Computed values

PBEsol+DMFT predicts that NbRu2Zn (Fm-3m, No. 225) has an electronic specific-heat coefficient γ of 9.116 mJ/(mol K²). PBEsol+DMFT gives TaVPt2 (Fmmm, No. 69) an electronic specific-heat coefficient γ of 8.304 mJ/(mol K²). PBEsol+DMFT predicts that Co2NiAl (P4/mmm, No. 123) (-1% uniaxial strain parallel to [110]) has an electronic specific-heat coefficient γ of 56.32 mJ/(mol K²). PBEsol+DMFT gives Ti2AlN MAX phase ([0001]–[11-20] shear strain: +3.38%) an electronic specific-heat coefficient γ of 5.508 mJ/(mol K²). Measurements on unstrained Ti2AlN (MAX phase, P63/mmc) find a Sommerfeld coefficient of 5.92 mJ/(mol K²) (low-temperature heat capacity). PBEsol+DMFT predicts that Ca2NbO4 (I4/mmm) has an electronic specific-heat coefficient γ of 10.843 mJ/(mol K²). PBEsol+DMFT gives VSe2 (P-3m1, No. 164) an electronic specific-heat coefficient γ of 9.561 mJ/(mol K²). PBEsol+DMFT predicts that Ti3Ru (Fm-3m, No. 225) has an electronic specific-heat coefficient γ of 23.248 mJ/(mol K²). PBEsol+DMFT gives LaPd2GaGe (100) (P4/nmm, No. 129) (slab thickness = 6.5 Å) an electronic specific-heat coefficient γ of 7.815 mJ/(mol K²). PBEsol+DMFT predicts that Sc3RhGa2 (110) (P4/mmm, No. 123) (slab thickness = 7.0 Å) has an electronic specific-heat coefficient γ of 15.156 mJ/(mol K²). PBEsol+DMFT gives Fe2CoAlC (P4/mmm, No. 123) (P = 1.5 GPa) an electronic specific-heat coefficient γ of 28.690 mJ/(mol K²). PBEsol+DMFT predicts that Y3RuGa3Ge2 (P-62m) has an electronic specific-heat coefficient γ of 8.721 mJ/(mol K²). PBEsol+DMFT gives Ir3Ru4 (Imm2, No. 44) an electronic specific-heat coefficient γ of 16.989 mJ/(mol K²). PBEsol+DMFT predicts that Ta5Fe (P4/mmm, No. 123) (-2.4% equibiaxial strain in (100)) has an electronic specific-heat coefficient γ of 15.576 mJ/(mol K²). PBEsol+DMFT gives LiFe2B2 (I4/mmm, No. 139) (in the unit cell of MgFe2B2) an electronic specific-heat coefficient γ of 29.440 mJ/(mol K²). PBEsol+DMFT predicts that ZrNiSb (Cmcm, No. 63) has an electronic specific-heat coefficient γ of 5.382 mJ/(mol K²). PBEsol+DMFT predicts that cubic Ni4N (-1.6% equibiaxial strain in (001)) has an electronic specific-heat coefficient γ of 27.080 mJ/(mol K²). PBEsol+DMFT predicts that PdPt7Si4 (I-42m, No. 121) has an electronic specific-heat coefficient γ of 6.64 mJ/(mol K²). PBEsol+DMFT gives Ta5Mo (P4/mmm) an electronic specific-heat coefficient γ of 16.938 mJ/(mol K²). PBEsol+DMFT gives NiAs-type NbS an electronic specific-heat coefficient γ of 3.622 mJ/(mol K²). PBEsol+DMFT predicts that Sc4HfTiCo6 (I4/mmm) has an electronic specific-heat coefficient γ of 44.83 mJ/(mol K²). PBEsol+DMFT gives Rh4AuMg3 (Cmmm, No. 65) an electronic specific-heat coefficient γ of 25.592 mJ/(mol K²). PBEsol+DMFT gives MgNb2Ir3 (P4/mmm, No. 123) an electronic specific-heat coefficient γ of 12.900 mJ/(mol K²). PBEsol+DMFT predicts that ZrVSi (P4/nmm, No. 129) (remark: doubtful: differences from other cells or methods may come from unequal k-meshes, smearings or other settings) has an electronic specific-heat coefficient γ of 3.939 mJ/(mol K²). PBEsol+DMFT gives Mo2GaC (P-6m2, No. 187) ([1-100]–[11-20] shear strain: +2.25%) an electronic specific-heat coefficient γ of 6.760 mJ/(mol K²).